First-principles data

- BaCaSn6 in P4/mmm: r²SCAN cell volume 229.1 Å³, number of formula units Z 1
- tetragonal La5Ge2Sb in I4/mcm: r²SCAN volume of the conventional unit cell (32 atoms) 998.7 Å³
- monoclinic ZrMnGeN3 in C2: r²SCAN conventional cell volume (144 atoms) 1751 Å³, volume per atom 12.16 Å³
- orthorhombic Sn3PtBa in Fmm2: HSE conventional cell volume (20 atoms) 538.4 Å³
- rhombohedral BiSb3 in R3m: GGA-PBEsol unit cell volume (hexagonal axes) 372.8 Å³, number of formula units Z 3, volume per atom 31.06 Å³
- Ta2WCB2 in Amm2: PET-MAD-S 1.6 (machine-learned potential) (remark: doubtful: it relaxed to a cell whose proportions differ from the given one's by over 8%) unit-cell volume (Z = 2) 143.7 Å³
- tetragonal LiNa3Cs4Se4 in I-42m: r²SCAN unit cell volume (24 atoms) 783.3 Å³
- NbNiSi4 in F222: optB88-vdW unit cell volume (24 atoms) 342.4 Å³
- tetragonal Al5Rh4Ti in P4/mmm: GGA-PBEsol conventional cell volume (Z = 1) 136.9 Å³
- Pb2LaTaO6 in R-3: GGA-PBEsol cell volume V (hexagonal axes) 458.8 Å³, number of atoms in the cell 30
- triclinic PbSn3Li2Cl10 in P1: GGA-PBEsol conventional cell volume (16 atoms) 433.0 Å³, volume per atom 27.06 Å³
- trigonal ThNa2As2 in P-3m1: LC-ωPBE unit cell volume (5 atoms) 128.9 Å³
- tetragonal TiRa4O6 in I4/mmm: r²SCAN cell volume (Z = 2) 416.9 Å³
- trigonal Ga2Mg2Te2S3 in P-3m1: r2SCAN+rVV10 unit-cell volume (Z = 1) 215.1 Å³
- orthorhombic Mo2WGe4Si2 in Fmm2: GGA-PBEsol unit-cell volume 516.4 Å³, number of formula units Z 4
- orthorhombic MoW3S8 in Imm2: PET-MAD-S 1.6+D3(BJ) (machine-learned potential) volume of the unit cell 430.0 Å³, number of formula units Z 2
- rhombohedral BiLa6S12 in R-3: GGA-PBEsol volume of the conventional unit cell (hexagonal axes) 1519 Å³, number of formula units Z 3
- Hf3CoPt2Ge3 in Amm2: r²SCAN unit cell volume (18 atoms) 290.6 Å³
- Ta2TiMoC2 in P3m1: GGA-PBEsol volume of the unit cell 78.00 Å³, number of atoms in the cell 6
- cubic lithium zinc phosphide (LiZnP) in F-43m: SCAN cell volume 184.7 Å³, number of formula units Z 4, volume per atom 15.39 Å³
- monoclinic cadmium metasilicate (CdSiO3) in C2/m: GGA-PBEsol cell volume (Z = 4) 215.3 Å³
- hexagonal AuYO2 in P63/mmc: r²SCAN cell volume V (Z = 2) 132.1 Å³, volume per atom 16.51 Å³
- karrooite (MgTi2O5) in Cmcm: HSE06+D3 conventional cell volume 352.6 Å³, number of atoms in the cell 32, volume per atom 11.02 Å³
- La4Ni8AgAuSb6 in I-42m: SevenNet-0 (machine-learned potential) cell volume V 800.4 Å³, number of atoms in the cell 40